compound; space group; system; functional; remark; result
chalcopyrite CdGeAs₂; -; point defect Naᵢ; a hydrogen-like model (on r²SCAN's band mass); a hydrogen-like estimate; "defect's donor level, below the conduction-band bottom 0.00 eV; defect's deepest level, from the nearer band edge 0.00 eV"
Cu3PSe3S; Pmn21; interstitial H; r²SCAN, against HSE06's band edges; -; "defect's donor level, below the conduction-band bottom 0.73 eV; defect's acceptor level, above the valence-band top 0.64 eV; defect's deepest level, from the nearer band edge 0.64 eV; formation energy of interstitial H⁺ at the valence-band top 1.24 eV"
NaLi₅Cu₄Be₅Sn₄SiS₂₀; No. 82; point defect Ni_{Cu}; r²SCAN, against HSE06's band edges; -; "defect's donor level, below the conduction-band bottom 1.82 eV; defect's acceptor level, above the valence-band top 2.43 eV; defect's deepest level, from the nearer band edge 0.98 eV; peak of the defect's emission 1.55 eV; defect's classical barrier to capture 2.21 eV"